Simulation summary

Compound; Symmetry; System; Theory; Remark; Result
CaO₆Sc₂Ti; R3, No. 146; aluminum substitutional on titanium; r²SCAN with HSE06 band edges; further charges may be stable; "ZPL of the conduction-band-to-defect transition (initial charge state 0) 4.05 eV; lattice reorganization energy λ (e⁻ capture, initial q = 0) 1.29 eV; mean energy of the phonons coupled to electron capture by a center of charge 0 68 meV; lower bound on the electron–phonon coupling strength (Huang–Rhys S) for electron capture at defect charge 0 19.0; classical nonradiative multiphonon (NMP) barrier for electron capture in charge state 0 1.46 eV; luminescence band maximum for radiative capture of an electron by the defect with charge 0 2.75 eV"
Li3Sr3Ni4N4; Immm; (101) surface, ending in half a plane of Sr over Li; DFT (r2SCAN); -; work function Φ 2.9 eV
DyKO₄Si; Pnma, No. 62; -; DFT (r2SCAN); -; atomic volume 14 Å³ per atom
In₅Mg₂; P4/mbm, No. 127; -; DFT (r2SCAN); -; "intraband plasma frequency 7.51 eV; r.m.s. Fermi speed 11.3 ×10⁵ m/s; ρλ 10.5 ×10⁻¹⁶ Ω m²; lowest Drude plasma frequency 7.28 eV; largest intraband plasma frequency 7.94 eV; resistivity scaling figure of merit ρλ for the best axis 9.42 ×10⁻¹⁶ Ω m²"
BiFO₃S; P2₁/m, No. 11; mobile electrons; HSE06+SOC; -; "peak relaxation-time-normalized power factor at room temperature 8.4 ×10¹⁰ W/(m K² s); peak relaxation-time-normalized power factor at 600 K 24 ×10¹⁰ W/(m K² s); peak relaxation-time-normalized power factor at 900 K 41 ×10¹⁰ W/(m K² s)"
Ir₃Zr₅(10-10) slab; P6₃/mcm, No. 193; -; DFT (r2SCAN); -; γ_surf 1.9 J m⁻²
As₂BeCdP₂Sr₄; Pm, No. 6; -; DFT (r2SCAN); -; lowest Γ-point phonon frequency excluding acoustic modes (imaginary reported as negative) 43.49 cm⁻¹
Ga₁₄InO₂₄Sn; P1, No. 1; -; r²SCANh; -; calculated band gap 0.0 eV
CaIrPdSn2; P4/nmm; 193Ir Mössbauer spectrum; DFT (r2SCAN); -; Ir isomer shift δ (vs. Ir metal) 0.38 mm/s
BH₃Se; Pmc2₁, No. 26; -; r²SCAN+rVV10; -; atomic volume 12 Å³ per atom
Bi₂MgO₆; P4₂/mnm, No. 136; hydrogen interstitial; r²SCAN with HSE06 band edges; Its formation energy is below zero at every Fermi level, so either the crystal takes up this defect in bulk, or a competing phase that would limit it isn't listed; "(1+/0) charge transition level above the VBM 1.02 eV; (1+/0) charge transition level below the CBM 0.01 eV"
Co₂Y₂Zn₃; C2/m, No. 12; -; DFT (r2SCAN); -; "modulus of rigidity (G) 39.7 GPa; elastic modulus (E) 104 GPa; Poisson coefficient 0.31; calculated density 6.68 g cm⁻³; K 88.7 GPa; Ranganathan–Ostoja-Starzewski anisotropy index 0.49"
HfPd₆Pt; P4/mmm, No. 123; -; DFT (r2SCAN); -; ηQ(Hf) 0.00
RbNpF6; R-3; -; DFT (r2SCAN); -; saturation magnetization 0.17 T
AgCuLa₄; P4/mmm, No. 123; -; DFT (r2SCAN); -; K 37.7 GPa
FePt₁₂Ti₃; P4/mmm, No. 123; -; DFT (r2SCAN); -; DOS at the Fermi level 0.34 per eV per atom